Crystal & Space group & Theory & Remark & Result \\
\hline
orthorhombic PuBaLiS$_3$ & Cmcm, no. 63 & r2SCAN shifted to the HSE06 gap & - & theoretical energy difference ΔE (absorption onset minus band gap) 0.41 eV; linear absorption coefficient (direct transitions, 589 nm) 0.48 per μm; ideal solar cell efficiency for a 0.5 μm thick absorber with direct absorption only 15.9 % \\
monoclinic Be$_2$CeBa$_2$P$_4$ & C2/m, no. 12 & r2SCAN shifted to the HSE06 gap & - & theoretical energy difference ΔE (absorption onset minus band gap) 0.46 eV; direct-transition absorption onset at α = 10 × 10⁴ cm⁻¹ 1.60 eV; linear absorption coefficient (direct transitions, 589 nm) 24 per μm; ideal solar cell efficiency for a 0.5 μm thick absorber with direct absorption only 20.1 % \\
tetragonal Bi$_2$Ca$_2$Ba$_2$S & I4/mmm, no. 139 & r2SCAN shifted to the HSE06 gap+SOC & - & theoretical energy difference ΔE (absorption onset minus band gap) 0.01 eV; direct-transition absorption onset at α = 10 × 10⁴ cm⁻¹ 1.63 eV; linear absorption coefficient (direct transitions, 589 nm) 27 per μm; ideal solar cell efficiency for a 0.5 μm thick absorber with direct absorption only 13.0 % \\
triclinic C$_4$H$_{12}$Cu$_3$N$_{20}$ & P$\bar{1}$, no. 2 & r2SCAN+rVV10 shifted to the HSE06 gap & - & theoretical energy difference ΔE (absorption onset minus band gap) 0.14 eV; direct-transition absorption onset at α = 10 × 10⁴ cm⁻¹ 2.85 eV; linear absorption coefficient (direct transitions, 589 nm) 0.00 per μm; ideal solar cell efficiency for a 0.5 μm thick absorber with direct absorption only 10.6 % \\
trigonal Bi$_2$YLi$_2$Na & P$\bar{3}$m1, no. 164 & r2SCAN shifted to the HSE06 gap & - & theoretical energy difference ΔE (absorption onset minus band gap) 0.96 eV; direct-transition absorption onset at α = 10 × 10⁴ cm⁻¹ 1.55 eV; linear absorption coefficient (direct transitions, 589 nm) 47 per μm; ideal solar cell efficiency for a 0.5 μm thick absorber with direct absorption only 1.1 % \\
Tm2H4Se & R-3m & r2SCAN shifted to the HSE06 gap & 4f levels left out & theoretical energy difference ΔE (absorption onset minus band gap) 0.37 eV; direct-transition absorption onset at α = 10 × 10⁴ cm⁻¹ 3.08 eV; linear absorption coefficient (direct transitions, 589 nm) 0.00 per μm; ideal solar cell efficiency for a 0.5 μm thick absorber with direct absorption only 14.6 % \\
Na2Y2SnS6 & C2/m & r2SCAN shifted to the HSE06 gap & - & theoretical energy difference ΔE (absorption onset minus band gap) 0.34 eV; direct-transition absorption onset at α = 10 × 10⁴ cm⁻¹ 2.87 eV; linear absorption coefficient (direct transitions, 589 nm) 0.00 per μm; ideal solar cell efficiency for a 0.5 μm thick absorber with direct absorption only 7.9 % \\
Ba₄BiAsBr₂ & #10 & r2SCAN shifted to the HSE06 gap+SOC & - & theoretical energy difference ΔE (absorption onset minus band gap) 0.17 eV; direct-transition absorption onset at α = 10 × 10⁴ cm⁻¹ 1.95 eV; linear absorption coefficient (direct transitions, 589 nm) 13 per μm; ideal solar cell efficiency for a 0.5 μm thick absorber with direct absorption only 27.4 % \\
monoclinic Pu$_2$PaRb$_2$S$_6$ & C2/m, no. 12 & r2SCAN+rVV10 shifted to the HSE06 gap & - & theoretical energy difference ΔE (absorption onset minus band gap) 0.03 eV; direct-transition absorption onset at α = 10 × 10⁴ cm⁻¹ 2.08 eV; ideal solar cell efficiency for a 0.5 μm thick absorber with direct absorption only 14.8 % \\
rhombohedral UY$_3$Na$_4$Te$_8$ & R$\bar{3}$m, no. 166 & r2SCAN+rVV10 shifted to the HSE06 gap & - & theoretical energy difference ΔE (absorption onset minus band gap) 0.03 eV; direct-transition absorption onset at α = 10 × 10⁴ cm⁻¹ 3.52 eV; linear absorption coefficient (direct transitions, 589 nm) 3.1 per μm; ideal solar cell efficiency for a 0.5 μm thick absorber with direct absorption only 29.3 % \\
tetragonal PrTeCl & P4/nmm, no. 129 & r2SCAN+rVV10 shifted to the HSE06 gap & 4f levels left out & theoretical energy difference ΔE (absorption onset minus band gap) 0.34 eV; direct-transition absorption onset at α = 10 × 10⁴ cm⁻¹ 2.71 eV; linear absorption coefficient (direct transitions, 589 nm) 2.7 per μm; ideal solar cell efficiency for a 0.5 μm thick absorber with direct absorption only 23.1 % \\
monoclinic CuPbF$_5$ & C2/c, no. 15 & r2SCAN shifted to the HSE06 gap & - & theoretical energy difference ΔE (absorption onset minus band gap) 0.00 eV; direct-transition absorption onset at α = 10 × 10⁴ cm⁻¹ 1.86 eV; linear absorption coefficient (direct transitions, 589 nm) 46 per μm; ideal solar cell efficiency for a 0.5 μm thick absorber with direct absorption only 32.1 % \\
monoclinic CrBiCa$_2$O$_6$ & P2$_1$/m, no. 11 & r2SCAN+U shifted to the HSE06 gap & - & theoretical energy difference ΔE (absorption onset minus band gap) 0.27 eV; direct-transition absorption onset at α = 10 × 10⁴ cm⁻¹ 3.01 eV; linear absorption coefficient (direct transitions, 589 nm) 0.65 per μm; ideal solar cell efficiency for a 0.5 μm thick absorber with direct absorption only 17.9 % \\
trigonal Ga$_2$Mg$_2$Te$_5$ & P$\bar{3}$m1, no. 164 & r2SCAN+rVV10 shifted to the HSE06 gap & - & theoretical energy difference ΔE (absorption onset minus band gap) 0.63 eV; direct-transition absorption onset at α = 10 × 10⁴ cm⁻¹ 2.29 eV; linear absorption coefficient (direct transitions, 589 nm) 7.2 per μm; ideal solar cell efficiency for a 0.5 μm thick absorber with direct absorption only 16.2 % \\
trigonal MnGd$_6$Si$_2$S$_{14}$ & P3, no. 143 & r2SCAN shifted to the HSE06 gap & - & theoretical energy difference ΔE (absorption onset minus band gap) 0.09 eV; direct-transition absorption onset at α = 10 × 10⁴ cm⁻¹ 2.93 eV; linear absorption coefficient (direct transitions, 589 nm) 0.00 per μm; ideal solar cell efficiency for a 0.5 μm thick absorber with direct absorption only 9.0 % \\
triclinic C$_{13}$H$_{13}$NO$_6$ & P$\bar{1}$, no. 2 & r2SCAN+rVV10 shifted to the HSE06 gap & - & theoretical energy difference ΔE (absorption onset minus band gap) 0.07 eV; direct-transition absorption onset at α = 10 × 10⁴ cm⁻¹ 3.04 eV; linear absorption coefficient (direct transitions, 589 nm) 0.00 per μm; ideal solar cell efficiency for a 0.5 μm thick absorber with direct absorption only 4.1 % \\
Rb2FeSbF6 & I4/mmm & r2SCAN+U shifted to the HSE06 gap & - & theoretical energy difference ΔE (absorption onset minus band gap) 0.07 eV; direct-transition absorption onset at α = 10 × 10⁴ cm⁻¹ 3.60 eV; linear absorption coefficient (direct transitions, 589 nm) 0.087 per μm; ideal solar cell efficiency for a 0.5 μm thick absorber with direct absorption only 4.7 % \\
orthorhombic MnZnCa$_2$O$_5$ & Cmc2$_1$, no. 36 & r2SCAN+U shifted to the HSE06 gap & - & theoretical energy difference ΔE (absorption onset minus band gap) 0.77 eV; direct-transition absorption onset at α = 10 × 10⁴ cm⁻¹ 3.55 eV; linear absorption coefficient (direct transitions, 589 nm) 0.00 per μm; ideal solar cell efficiency for a 0.5 μm thick absorber with direct absorption only 3.7 % \\
SrRuF5 & C2/c & r2SCAN shifted to the HSE06 gap & - & theoretical energy difference ΔE (absorption onset minus band gap) 0.04 eV; direct-transition absorption onset at α = 10 × 10⁴ cm⁻¹ 3.82 eV; linear absorption coefficient (direct transitions, 589 nm) 0.00 per μm; ideal solar cell efficiency for a 0.5 μm thick absorber with direct absorption only 3.0 % \\
monoclinic Sn$_2$InCeBr$_8$ & P2/m, no. 10 & r2SCAN+U shifted to the HSE06 gap & - & theoretical energy difference ΔE (absorption onset minus band gap) 1.24 eV; direct-transition absorption onset at α = 10 × 10⁴ cm⁻¹ 4.33 eV; linear absorption coefficient (direct transitions, 589 nm) 0.00 per μm; ideal solar cell efficiency for a 0.5 μm thick absorber with direct absorption only 0.9 % \\
trigonal TiPuPbO$_6$ & P$\bar{3}$1c, no. 163 & r2SCAN shifted to the HSE06 gap & - & theoretical energy difference ΔE (absorption onset minus band gap) 0.45 eV; direct-transition absorption onset at α = 10 × 10⁴ cm⁻¹ 2.95 eV; linear absorption coefficient (direct transitions, 589 nm) 0.00 per μm; ideal solar cell efficiency for a 0.5 μm thick absorber with direct absorption only 12.5 % \\
trigonal CuYTe$_2$ & P3m1, no. 156 & r2SCAN+rVV10 shifted to the HSE06 gap & - & theoretical energy difference ΔE (absorption onset minus band gap) 0.97 eV; direct-transition absorption onset at α = 10 × 10⁴ cm⁻¹ 2.16 eV; linear absorption coefficient (direct transitions, 589 nm) 2.3 per μm; ideal solar cell efficiency for a 0.5 μm thick absorber with direct absorption only 9.2 % \\
monoclinic CsSb$_2$ & C2/m, no. 12 & r2SCAN+rVV10 shifted to the HSE06 gap & - & theoretical energy difference ΔE (absorption onset minus band gap) 0.50 eV; direct-transition absorption onset at α = 10 × 10⁴ cm⁻¹ 2.04 eV; linear absorption coefficient (direct transitions, 589 nm) 13 per μm; ideal solar cell efficiency for a 0.5 μm thick absorber with direct absorption only 21.0 % \\
tetragonal HgMgSi$_2$P$_4$ & I$\bar{4}$, no. 82 & r2SCAN shifted to the HSE06 gap & - & theoretical energy difference ΔE (absorption onset minus band gap) 0.22 eV; direct-transition absorption onset at α = 10 × 10⁴ cm⁻¹ 2.89 eV; linear absorption coefficient (direct transitions, 589 nm) 0.00 per μm; ideal solar cell efficiency for a 0.5 μm thick absorber with direct absorption only 13.6 % \\
rhombohedral manganese bismuth telluride & R$\bar{3}$m, no. 166 & r2SCAN+rVV10 shifted to the HSE06 gap & - & theoretical energy difference ΔE (absorption onset minus band gap) 0.23 eV; direct-transition absorption onset at α = 10 × 10⁴ cm⁻¹ 1.51 eV; linear absorption coefficient (direct transitions, 589 nm) 50 per μm; ideal solar cell efficiency for a 0.5 μm thick absorber with direct absorption only 27.2 % \\
Tb2TeS2 & Immm & r2SCAN+rVV10 shifted to the HSE06 gap & 4f levels left out & theoretical energy difference ΔE (absorption onset minus band gap) 0.38 eV; direct-transition absorption onset at α = 10 × 10⁴ cm⁻¹ 2.97 eV; linear absorption coefficient (direct transitions, 589 nm) 0.00 per μm; ideal solar cell efficiency for a 0.5 μm thick absorber with direct absorption only 5.1 % \\
monoclinic PtNi$_2$Na$_2$O$_6$ & C2/m, no. 12 & r2SCAN+U shifted to the HSE06 gap & - & theoretical energy difference ΔE (absorption onset minus band gap) 0.08 eV; direct-transition absorption onset at α = 10 × 10⁴ cm⁻¹ 2.28 eV; linear absorption coefficient (direct transitions, 589 nm) 0.00 per μm; ideal solar cell efficiency for a 0.5 μm thick absorber with direct absorption only 18.4 % \\
orthorhombic SnMgCs$_2$ & Cmcm, no. 63 & r2SCAN shifted to the HSE06 gap & - & theoretical energy difference ΔE (absorption onset minus band gap) 0.43 eV; direct-transition absorption onset at α = 10 × 10⁴ cm⁻¹ 1.53 eV; linear absorption coefficient (direct transitions, 589 nm) 49 per μm; ideal solar cell efficiency for a 0.5 μm thick absorber with direct absorption only 19.0 % \\
Ba2P2Se6 & R-3 & r2SCAN+rVV10 shifted to the HSE06 gap & - & theoretical energy difference ΔE (absorption onset minus band gap) 0.40 eV; direct-transition absorption onset at α = 10 × 10⁴ cm⁻¹ 3.21 eV; linear absorption coefficient (direct transitions, 589 nm) 0.00 per μm; ideal solar cell efficiency for a 0.5 μm thick absorber with direct absorption only 10.7 % \\
UOICl & R3m & r2SCAN+rVV10 shifted to the HSE06 gap & - & theoretical energy difference ΔE (absorption onset minus band gap) 0.06 eV; direct-transition absorption onset at α = 10 × 10⁴ cm⁻¹ 2.18 eV; linear absorption coefficient (direct transitions, 589 nm) 4.7 per μm; ideal solar cell efficiency for a 0.5 μm thick absorber with direct absorption only 21.8 % \\
Rb2Li2PdO4 & C2/m & r2SCAN shifted to the HSE06 gap & - & theoretical energy difference ΔE (absorption onset minus band gap) 0.32 eV; direct-transition absorption onset at α = 10 × 10⁴ cm⁻¹ 3.51 eV; linear absorption coefficient (direct transitions, 589 nm) 0.00 per μm; ideal solar cell efficiency for a 0.5 μm thick absorber with direct absorption only 6.8 % \\
monoclinic PaBeKS$_4$ & P2$_1$/m, no. 11 & r2SCAN shifted to the HSE06 gap & - & theoretical energy difference ΔE (absorption onset minus band gap) 0.02 eV; direct-transition absorption onset at α = 10 × 10⁴ cm⁻¹ 2.44 eV; linear absorption coefficient (direct transitions, 589 nm) 6.6 per μm; ideal solar cell efficiency for a 0.5 μm thick absorber with direct absorption only 24.1 % \\